Simulation summary

Within DFT (r2SCAN), the (102) surface of LiLaNi (Pnma) (no spin) is found to have a work function φ of 2.69 eV. The (010) surface of HfZr4CN4 (Imm2) (6.8 Å film) was studied in HSE03, where its work function φ equals 2.30 eV.